Crystal, Space group, Method, Remark, Result
Ir3Cu, Pm-3m, revTPSS, -, formation energy from the elements 0.24 eV per atom
P4_2/mnm RuO2 (101)/P2_1/c ZrO2 (110), -, r²SCAN+rVV10 with HSE06 band edges, this method failed a lab check: a barrier's change between two metals on one substrate, n-type SBH 2.80 eV; p-type SBH 2.40 eV
PaMnFeP2, I-4m2, r²SCAN, -, PDOS(EF) of protactinium 6d orbitals per eV per atom of Pa 0.21; PDOS(EF) of protactinium 5f orbitals per eV per atom of Pa 1.03; PDOS(EF) of manganese 3d orbitals per eV per atom of Mn 0.35; PDOS(EF) of iron 3d orbitals per eV per atom of Fe 0.24; PDOS(EF) of phosphorus 3p orbitals per eV per atom of P 0.051
Al2O3 with a Ta overlayer, -, r²SCAN, a learned potential made the glass; this method failed a lab check: effective work function on HfO₂, effective workfunction Φ_eff 3.812 eV